{"compound": "(010) Na4MgSi2Se6 surface", "space_group": "C2, no. 5", "method": "DFT (r2SCAN)", "specific surface energy [J/m2]": 0.34}